First-principles data

Formula & Space group & Method & ΔE_f [eV atom⁻¹] \\
\hline
K4PdP2S8 & P-1 & r2SCAN+rVV10 & -0.99 \\
AlHg7 & Fm-3m & HSE06 & 0.10 \\